Compound & Space group & Method & Direct-transition absorption onset at α = 1 × 10⁴ cm⁻¹ [eV] & Calculated absorption onset relative to the band gap [eV] & Direct-transition absorption onset at α = 10 × 10⁴ cm⁻¹ [eV] & α_dir(589 nm) [per μm] & Ideal solar cell efficiency for a 0.5 μm thick absorber with direct absorption only [%] \\
\hline
C4H4O6Pb & P212121 & r2SCAN shifted to the HSE06 gap with spin–orbit coupling & 5.08 & 0.11 & 5.44 & 0.00 & 0.0 \\
C₂H₅AgN₂O₅ & P2₁, no. 4 & r2SCAN+rVV10 shifted to the HSE06 gap & 4.53 & 0.39 & 5.40 & 0.00 & 0.0 \\
SrI2-type CaCl₂ & - & r2SCAN shifted to the HSE06 gap & 7.16 & 0.06 & 7.41 & 0.00 & 0.0 \\
KAgMnCl₄ & P2₁/m, no. 11 & r2SCAN+U+rVV10 shifted to the HSE06 gap & 4.79 & 0.33 & 5.77 & 0.00 & 0.0 \\